Computed values

| Compound | Space group | Method | Result |
|---|---|---|---|
| Ca3ZnO4 (calcium zinc oxide) | Pmm2 | vdW-DF-cx | volume of the unit cell (8 atoms) 120.9 Å³ |
| GaInTeS2 | Cmc2_1 | PET-OMAD-S+D3(BJ) (machine-learned potential) | volume of the unit cell 472.9 Å³; number of formula units Z 4 |
| Ti2HfC3 (titanium hafnium carbide) | Immm | HSE06 | volume of the unit cell 130.3 Å³; number of atoms in the cell 12; volume per atom 10.86 Å³ |
| CsKLi2TiSe4 | P2 | MACE-MPA-0 (machine-learned potential) | volume of the unit cell (9 atoms) 278.1 Å³ |
| CuMg3O4 (copper magnesium oxide) | Pm-3m | r2SCAN | volume of the unit cell (8 atoms) 74.08 Å³ |
| chalcopyrite CdSnAs2 | I-42d | PBE | volume of the unit cell (Z = 4) 468.3 Å³ |
| Ga2Al2N2AsSb | Pmm2 | LDA | volume of the unit cell 138.4 Å³; number of atoms in the cell 8 |
| KLiNb2O6 (potassium lithium niobium oxide) | R3 | PBE | volume of the unit cell (hexagonal axes) 391.8 Å³; number of formula units Z 3 |